DFT results

compound & space group & system & theory & Sb Mössbauer isomer shift with respect to InSb [mm/s] & Mössbauer quadrupole coupling of antimony [mm/s] & V$_{zz}$(Sb) [×10²¹ V/m²] & electric field gradient asymmetry η at the antimony nucleus \\
\hline
SbAs$_3$ & Pmm2, no. 25 & 121Sb Mössbauer spectrum & r²SCAN & -3.09 & 2.71 & -6.18 & 0.58 \\
Ga4BiSb2Te & I-42m & 121Sb Mössbauer spectrum & r²SCAN+rVV10 & -0.04 & -0.59 & 1.34 & 0.00 \\
AuSn$_4$Sb$_2$ & C2/m, no. 12 & 121Sb Mössbauer spectrum & r²SCAN+rVV10 & -0.81 & -3.20 & 7.31 & 0.10 \\
TlCuSb$_2$S$_4$ & Cmcm, no. 63 & 121Sb Mössbauer spectrum & r²SCAN & -7.93 & 1.70 & -3.88 & 0.05 \\
Rb$_2$Zn$_2$SbAs & P$\bar{6}$m2, no. 187 & 121Sb Mössbauer spectrum & r²SCAN+rVV10 & 1.49 & 2.13 & -4.86 & 0.00 \\
PdSbSe$_4$ & C2/m, no. 12 & 121Sb Mössbauer spectrum & r²SCAN+rVV10 & -2.68 & -1.74 & 3.98 & 0.78 \\
K$_2$SnSbH & P2$_1$/m, no. 11 & 121Sb Mössbauer spectrum & r²SCAN+rVV10 & 0.24 & 14.64 & -33.4 & 0.40 \\
Hg$_5$Sb$_2$Br$_5$ & P$\bar{1}$, no. 2 & 121Sb Mössbauer spectrum & r²SCAN+rVV10 & -3.76 & -17.52 & 40.0 & 0.03 \\
Pb$_2$CmSbO$_6$ & C2/c, no. 15 & 121Sb Mössbauer spectrum & r²SCAN & 7.93 & -1.70 & 3.88 & 0.28 \\
KPb2SbCl8 & P2/m & 121Sb Mössbauer spectrum & r²SCAN+rVV10 & -10.59 & -0.73 & 1.66 & 0.70 \\
rhombohedral AgSbTe$_2$ & - & 121Sb Mössbauer spectrum & r²SCAN+rVV10 & -5.98 & 0.07 & -0.152 & 0.00 \\
Mg$_4$NiSb & Immm, no. 71 & 121Sb Mössbauer spectrum & r²SCAN & -0.52 & -5.58 & 12.7 & 0.51 \\